Computed values

At the r²SCAN+rVV10 with HSE06 band edges level, TiO2(100) [P4_2/mnm] covered by orthorhombic CaTiO3(100) shows a band offset VBM(CaTiO3) − VBM(TiO2) of -0.830 eV and a band offset CBM(CaTiO3) − CBM(TiO2) of -0.278 eV.

At the PET-MAD-S 1.6 (machine-learned potential) level, monoclinic Ag4Au5Zn (P2/m, #10) (+1% [100] uniaxial strain) shows an atomic volume of 17.3 Å³ per atom.

According to r2SCAN, LaScHfIr2 (I-4m2) has an average partial charge on lanthanum by Bader partitioning of 1.51 e, an average partial charge on scandium by Bader partitioning of 1.47 e, an average partial charge on hafnium by Bader partitioning of 1.37 e and an average partial charge on iridium by Bader partitioning of -2.18 e.

According to r2SCAN, trigonal Ti3Ni4Ga2 (P-3m1, #164) has a resistivity × MFP, worst axis of 22.0 ×10⁻¹⁶ Ω m².

At the r²SCAN+rVV10 level, orthorhombic BiAsSe3 (Pnma, #62) shows a calculated band gap Eg of 0.72 eV.

At the r2SCAN level, In3O3N (R-3m) shows an electron Fröhlich parameter αe of 0.658, an electron polaron binding energy Ep of 42 meV, a m*_pol (electron) of 0.18 m0, a Fröhlich coupling constant α for holes of 2.19, a binding energy E_pol of a hole polaron of 143 meV and a hole-polaron mass m_pol of 3.0 m0.

At the AM05 level, rutile NiF2 shows a K0 of 118 GPa. In the lab, it shows a bulk modulus of 120.7 GPa (adiabatic).

At the r²SCAN+rVV10 level, rhombohedral InZr4Se8 (R-3m, #166) shows a partial DOS of In 5s states at EF per eV and In atom of 0.087, a partial DOS of In 5p states at EF per eV and In atom of 0.028, a partial DOS of Zr 4d states at EF per eV and Zr atom of 0.78 and a partial DOS of Se 4p states at EF per eV and Se atom of 0.090.

At the r2SCAN level, trigonal Mg2Pd3Al (P-3m1, #164) shows a density of states at the Fermi energy of 0.36 per eV per atom.

According to r²SCAN+D3(BJ), C6H4IN3 (Fdd2) has a static dielectric constant of 5.0.

At the PBEsol+DMFT level, monoclinic CaFeOSe (P2_1, #4) shows a maximum dynamically screened moment of a d shell in the paramagnetic state of 3.797 μB and a maximum instantaneous local moment of a d shell of 3.826 μB.

At the HSE06 + SOC level, holes in Ag2SiS3 (Cc) shows a S at carrier concentration 1e+18 cm⁻³ and T = 600 K of 773 μV K⁻¹, a S at carrier concentration 1e+19 cm⁻³ and T = 600 K of 575 μV K⁻¹, a S at carrier concentration 1e+20 cm⁻³ and T = 600 K of 377 μV K⁻¹ and a S at carrier concentration 1e+21 cm⁻³ and T = 600 K of 179 μV K⁻¹.

According to PBE0, the vacancy–Si complex (Va_O–Si_Hf) in monoclinic HfO2 (remark: some electrons of Si_Hf–v_O(-4) may be the host's own) has a (2-/4-) CTL above the VBM of 5.61 eV.

According to r2SCAN, tetragonal Lu3Rh2Pt (P4/mmm, #123) (remark: doubtful) has an electronic density of states near the Fermi level (within about 0.2 eV) of 0.388 states/eV per atom.

According to r2SCAN, monoclinic Y2Rh2Al (C2/c, #15) has an elastic constant C46 of 5.2 GPa.

At the r2SCAN level, orthorhombic Au4In (Imma, #74) shows a density of states at the Fermi energy of 0.26 per eV per atom.

According to r2SCAN, tetragonal La2PdCu4Ge3 (P-4m2, #115) has an ε2 at 0.5 eV excluding the intraband (Drude) term of 58, an ε2 at 0.75 eV excluding the intraband (Drude) term of 39, an ε2 at 1 eV excluding the intraband (Drude) term of 32, an ε2 at 1.25 eV excluding the intraband (Drude) term of 26, an ε2 at 1.5 eV excluding the intraband (Drude) term of 22 and an ε2 at 2 eV excluding the intraband (Drude) term of 16.

At the r2SCAN level, orthorhombic MnCo (Pmma, #51) (2 GPa) shows a longest Mn–X distance (X = first-shell neighbor) of 2.457 Å and a ΔV/V of -0.639 %.

According to PBEsol, the (110) facet of monoclinic Tl2HgBr4 (C2/m, #12) (film thickness 8.4 Å) has an E_vac − E_CBM of 3.57 eV.

According to r2SCAN, the (10-11) facet of rhombohedral Y2(CN2)3 (R-3c, #167) (CN2-terminated, with N beneath) has an outward displacement of the outermost C atoms relative to the slab centre of -0.02 Å.

At the HSE06 + SOC level, kesterite Ag2ZnSnTe4 shows an undoped conductivity σ divided by scattering time τ at 600 K of 0.0030 ×10¹⁸ per Ω m s and an undoped conductivity σ divided by scattering time τ at 900 K of 0.056 ×10¹⁸ per Ω m s.

According to r²SCAN with HSE06 band edges, a N-on-Te substitution (N_Te) in tetragonal Sr2TeF2 (I4/mmm, #139) has a number of unpaired electrons in the +2 charge state of 1, a number of unpaired electrons in the +1 charge state of 0.00 and a number of unpaired electrons in the -1 charge state of 0.00.

According to r2SCAN, the (100) facet of orthorhombic Sr2Ga2S5 (Pbca, #61) (terminated by half a layer of Sr2S2, with Ga, S, S, Ga, S, Sr2S2, S, Ga, S, S, Ga, Sr2S2 and Ga beneath, from the bulk band edges) has an E_vac − E_CBM of 1.72 eV.

At the r2SCAN level, monoclinic Ba3Cu2Ga3 (C2/m, #12) shows a reflectance at a wavelength of 450 nm of 45 %, a reflectance at a wavelength of 550 nm of 59 %, a reflectance at a wavelength of 633 nm of 59 % and a reflectance at a wavelength of 650 nm of 59 %.

At the r2SCAN level, Gd2US5 (Pnma) shows a Vzz at the Gd nucleus of 8.12 ×10²¹ V/m², an asymmetry parameter of the electric field gradient at Gd of 0.77, a Gd quadrupolar coupling constant CQ (absolute value) of 249 MHz and a frequency of the uppermost Gd NQR line of 136 MHz.

According to r2SCAN, Hf2NS (P63/mmc) has a mass density of 11.67 g cm⁻³, a ΔE vs. competing phases of 153 meV/atom, an atomisation energy per atom of 6.82 eV per atom and an electronic density of states at the Fermi level N(EF) of 0.39 per eV per atom.

At the r²SCAN+rVV10 with HSE06 band edges level, interstitial Pr in PrOBr (P4/nmm) (remark: 4f levels left out) shows a (3+/2+) CTL above the VBM of 2.75 eV, a (3+/2+) CTL below the CBM of 2.78 eV, a (2+/1+) CTL above the VBM of 3.37 eV, a (2+/1+) CTL below the CBM of 2.15 eV, a (1+/0) CTL above the VBM of 3.94 eV and a (1+/0) CTL below the CBM of 1.59 eV.

According to r²SCAN+rVV10, triclinic C10H18Cu3N4O16P4 (P-1, #2) has a Curie temperature of 12 K, a magnetic ordering temperature in the mean-field approximation of 37 K, an asymptotic Curie temperature of -34 K and a width of the magnon spectrum of 26 meV.

According to HSE06, TiCo2Ge (Fm-3m) (remark: doubtful) has an electronic density of states near the Fermi level (within about 0.2 eV) of 0.111 states/eV per atom, a near-EF spin polarization of 99.81 % and a maximum site-projected spin moment of 1.378 μB.

According to r2SCAN, the (001) facet of tetragonal Zr4TiN5 (I4/m, #87) has a work function Φ of 2.22 eV.

At the r²SCAN shifted to the HSE06 gap level, TbAl3(BO3)4 (R32) shows a refractive index for 589 nm light polarised normal to the c axis of 1.75 and a RI at 589 nm (along c) of 1.69.

At the HSE06 level, the Cu–C complex (Cu_i–C_Si) in diamond cubic Si (Fd-3m, #227) (remark: the host may rearrange around C_Si–Cu_i(-1)) shows an association energy (positive means attraction) for C_Si⁰ + Cu_i⁰ + e⁻ -> (C_Si–Cu_i)¹⁻ of 0.23 eV.